{"compound": "monoclinic CsBeH3", "space_group": "C2/m", "method": "r2SCAN", "distance to the next valence band [eV]": 0.57}
{"compound": "alpha-quartz SiO2", "space_group": "P3221", "system": "Ga on Si's site next to interstitial Na", "method": "HSE06", "remark": "the host may rearrange around Ga_Si–Na_i(-2); Ga_Si–Na_i(-2) may not be converged; some electrons of Ga_Si–Na_i(-2) may be the host's own", "net spin moment (charge -2) [μB]": 0}
{"compound": "monoclinic CaSeO3 (calcium selenite)", "space_group": "P2_1/c", "system": "conduction electrons", "method": "r2SCAN + SOC", "Seebeck coefficient at 600 K (doping 1e+18 per cm³) [μV/K]": -685, "Seebeck coefficient at 600 K (doping 1e+19 per cm³) [μV/K]": -486, "Seebeck coefficient at 600 K (doping 1e+20 per cm³) [μV/K]": -291, "Seebeck coefficient at 600 K (doping 1e+21 per cm³) [μV/K]": -121}
{"compound": "monoclinic C24H16N2", "space_group": "Cm", "method": "r2SCAN+rVV10", "mean electron effective mass [electron masses]": 9.90}
{"compound": "Sr2OIBr", "space_group": "Ima2", "system": "+1.5% biaxial strain in the (100) plane", "method": "PBEsol", "lowest optical phonon at the zone centre (negative if imaginary) [cm⁻¹]": 32.11, "mean electronic relative permittivity": 3.749, "long-wavelength refractive index (mean over directions)": 1.936}
{"compound": "Tl4O5Te", "space_group": "I4/m", "method": "MS1", "hole mass (harmonic mean over directions) [m_e]": 0.826}
{"compound": "orthorhombic La3CuZn", "space_group": "Cmcm", "method": "r2SCAN", "mean Bader basin volume (La) [Å³]": 28.6, "mean Bader basin volume (Cu) [Å³]": 26.5, "mean Bader basin volume (Zn) [Å³]": 27.3}
{"compound": "triclinic LiEuAs2O7", "space_group": "P1", "method": "HSE06", "calculated band gap [eV]": 3.82}
{"compound": "trigonal CaPtV2O8", "space_group": "P-3m1", "method": "r2SCAN", "gap slope with pressure [meV/GPa]": 9.3, "calculated gap slope with log volume [eV]": -0.85, "calculated least direct gap slope with log volume [eV]": -0.79, "hydrostatic bulk modulus [GPa]": 91.4}
{"compound": "melt-quenched amorphous silicon calcium oxynitride (Si0.95Ca0.05O0.743N0.805)", "method": "r2SCAN+rVV10", "remark": "a learned potential made the glass", "electronic dielectric constant": 3.23, "static dielectric constant": 6.98}
{"compound": "triclinic Ho2CuGe4O12", "space_group": "P-1", "method": "r2SCAN", "hole mass (at 28° from the normal to the bc plane) [m_e]": 2.4, "hole mass (at 15° from [10−1]) [m_e]": 2.7, "hole mass (at 16° from b) [m_e]": 24}
{"compound": "orthorhombic La2Au2Si3", "space_group": "Cmcm", "method": "r2SCAN", "calculated band gap [eV]": 0.00}
{"compound": "monoclinic Li3CrV2Se6", "space_group": "C2/m", "method": "r2SCAN", "field gradient Vzz (Cr) [×10²¹ V/m²]": 1.85, "field gradient's asymmetry (Cr)": 0.69, "quadrupole coupling size (Cr) [MHz]": 6.72, "highest NQR line (Cr) [MHz]": 3.62, "field gradient Vzz (V) [×10²¹ V/m²]": -2.49, "field gradient's asymmetry (V)": 0.49}
{"compound": "orthorhombic ScTa5Ru6", "space_group": "Cmmm", "method": "r2SCAN", "net magnetic moment [μB per atom]": 0.14}
{"compound": "alpha-tin monoxide", "space_group": "P4/nmm", "system": "nitrogen dopant on an oxygen site next to a vacancy on the oxygen sublattice", "method": "HSE06", "metastable transition level above valence band (+1/0) [eV]": 0.58, "metastable transition level below conduction band (+1/0) [eV]": 0.03, "metastable transition level above valence band (0/-1) [eV]": 0.43, "metastable transition level below conduction band (0/-1) [eV]": 0.18}
{"compound": "Lu5Ir3", "space_group": "P63/mcm", "method": "r2SCAN", "states at the Fermi level per eV per atom of its element (Lu 5d)": 0.46, "states at the Fermi level per eV per atom of its element (Lu 4f)": 0.003, "states at the Fermi level per eV per atom of its element (Ir 5d)": 0.20}
{"compound": "tetragonal PtRhAl2", "space_group": "I4/mmm", "method": "PBEsol", "density of states within about 0.2 eV of the Fermi level [states/eV per atom]": 0.257, "mean Fermi velocity [10⁵ m/s]": 8.822, "shear modulus (Hill average) [GPa]": 86.93, "Young's modulus (Hill average) [GPa]": 229.1, "elastic constant C11 [GPa]": 309.5, "elastic constant C12 [GPa]": 145.2}
{"compound": "GaAs0.4375P0.5625/Al0.8125Ga0.1875As0.375P0.625 on GaAs(001)", "method": "HSE06 + SOC", "electron barrier from the first layer into the second [eV]": -0.333, "hole barrier from the first layer into the second [eV]": 0.499, "calculated first layer's gap [eV]": 1.711, "calculated second layer's gap [eV]": 1.876}
{"compound": "baghdadite (Ca3ZrSi2O9)", "system": "lithium dopant on a calcium site, crystallographic site 4e, x/a = 0.36, y/b = 0.08, z/c = 0.39", "method": "DD-RSH-CAM", "remark": "further charges may be stable", "transition level above valence band (0/-1) [eV]": 2.18, "transition level below conduction band (0/-1) [eV]": 6.17}
{"compound": "monoclinic La10GaSi5", "space_group": "C2", "method": "r2SCAN", "states at the Fermi level [per eV per atom]": 0.78}
{"compound": "pyrochlore lutetium titanate", "method": "r2SCAN", "formation energy [eV per atom]": -3.60}
{"compound": "orthorhombic HfZrNi2Au", "space_group": "Cmmm", "system": "biaxially strained by +2% in the (001) plane", "method": "r2SCAN", "mean in-plane stress, positive in tension [GPa]": 4.197}
{"compound": "TlBa2ReN4", "space_group": "P21/m", "method": "r2SCAN + SOC", "r2SCAN gap with the coupling [eV]": 2.19}
{"compound": "rhombohedral Ni3S2(10-11) covered by tetragonal Sn(110)", "method": "r2SCAN+rVV10", "work of separation [J/m²]": 1.25, "shortest distance across [Å]": 2.57, "contact potential [eV]": -0.136}
{"compound": "rhombohedral Rb4Y3UTe8", "space_group": "R-3m", "method": "r2SCAN+rVV10", "nearest neighbours (Y–Te) [Å]": 3.11, "nearest neighbours (U–Te) [Å]": 3.17, "nearest neighbours (Rb–Te) [Å]": 3.58}
{"compound": "monoclinic La6Sb2As3Te", "space_group": "C2/m", "method": "r2SCAN+rVV10", "states at Fermi level with spin-orbit coupling [per eV per atom]": 0.23}
{"compound": "trigonal ZrNb2ReS8", "space_group": "P3m1", "system": "biaxially strained by -1.6% in the (0001) plane", "method": "vdW-DF", "remark": "doubtful: a missing or small moment may come from starting with too little spin, or none", "spin polarisation near the Fermi level [%]": 1.38, "largest spin moment on one atom [μB]": 0.151}
{"compound": "P63/mmc NbSe2(0001) on R-3m Sb(0001)", "method": "r2SCAN+rVV10", "work of separation [J/m²]": 0.443, "shortest distance across [Å]": 3.12, "contact potential [eV]": 1.62}
{"compound": "Na5UO5", "space_group": "C2/m", "method": "r2SCAN+U", "electron mass (along b) [m_e]": 0.71, "electron mass (at 4° from c) [m_e]": 0.73, "electron mass (at 4° from the normal to the bc plane) [m_e]": 0.99}
{"compound": "rhombohedral In2Ga5P7", "space_group": "R3m", "system": "+4.5% axial strain in the [0001] direction", "method": "PET-OMAD-S (machine-learned potential)", "volume [Å³ per atom]": 22.2}
{"compound": "CdI2-type nickel dioxide", "method": "DSH", "calculated band gap [eV]": 2.53}
{"compound": "TiRhAs", "space_group": "Pnma", "method": "r2SCAN", "interband ε2 (0.5 eV)": 41, "interband ε2 (0.75 eV)": 33, "interband ε2 (1 eV)": 39, "interband ε2 (1.25 eV)": 43, "interband ε2 (1.5 eV)": 31, "interband ε2 (2 eV)": 26}